Computed values

Task: estimate the r²SCAN with HSE06 band edges result for Na on Ba's site in Ba2Si (Pnma) (site 4c at 0.15 0.25 0.58, in the growth that favours it most).
Answer: energy of formation for net charge 0 with the electron chemical potential at the VBM 0.68 eV and energy of formation for net charge -1 with the electron chemical potential at the VBM 0.69 eV

Q: What does r²SCAN + spin-orbit coupling give for AgLaSnTe₃ (P2₁/m, #11) (remark: The undoped crystal's own electrons and holes change the coefficient by 10 μV/K or more up to 10¹⁸ per cm³ at 900 K, and the second set's often at heavier doping and lower temperature too. Those values hang on the gap, and on giving electrons and holes the same relaxation time. r2SCAN usually makes a gap too narrow. HSE06 gives these bands a gap of 1.11 eV)?
A: The Seebeck coefficient α at 600 K without doping is 347 uV/K and the Seebeck coefficient α at 900 K without doping is 227 uV/K.